Calculated properties

B1 Ca1 N2 Na1 (#119) by N12 → G_Hill 11.20 GPa, aggregate Young's modulus Y (VRH) 31.57 GPa, single-crystal elastic constant C11 83.20 GPa, single-crystal elastic constant C12 54.26 GPa, single-crystal elastic constant C13 43.05 GPa
Co1 Fe3 Ni8 (#12) by MEAM (force field) → G_Hill 93.05 GPa, aggregate Young's modulus Y (VRH) 240.0 GPa, Poisson's ratio (Voigt–Reuss–Hill average) 0.290, longitudinal sound velocity v_l (polycrystalline) 6.056 km s⁻¹, transverse wave speed c_T in a polycrystalline solid 3.295 km s⁻¹, Debye characteristic temperature from elastic data 488.6 K
Al1 Ba1 Ga2 Zn1 (#119) by PET-MAD-S 1.6 (machine-learned potential) → G_Hill 37.60 GPa, aggregate Young's modulus Y (VRH) 90.51 GPa, single-crystal elastic constant C11 101.3 GPa, single-crystal elastic constant C12 19.24 GPa, single-crystal elastic constant C13 34.35 GPa, single-crystal elastic constant C33 79.81 GPa
Hf1 O8 Sn3 (#12) by r²SCAN → G_Hill 101.1 GPa, aggregate Young's modulus Y (VRH) 262.0 GPa, Poisson's ratio (Voigt–Reuss–Hill average) 0.296, longitudinal sound velocity v_l (polycrystalline) 6.821 km s⁻¹, transverse wave speed c_T in a polycrystalline solid 3.672 km s⁻¹